DFT results

## CuCdVO4 (Cmcm)
HSE06 results
remark: with a line 100% as strong at 816 cm⁻¹
wavenumber of the most intense infrared band calculated with HSE06: 721 1/cm